Calculated properties

## RuRh2Pt3 (P21/m)
DFT (r2SCAN) results
net magnetic moment: 0.00 μB/formula unit

## TiW12Mo11O48 (Cmmm, #65)
r2SCAN+U results
remark: the magnetic order is undecided
net magnetic moment: 44.00 μB/formula unit

## Cs4PdAu2H12 (P4/mmm, #123)
r2SCAN+rVV10 results
net magnetic moment: 0.00 μB/formula unit

## LaB3O6 (R3, #146)
hybrid DFT (HSE06) results
net magnetic moment: 0.00 μB/formula unit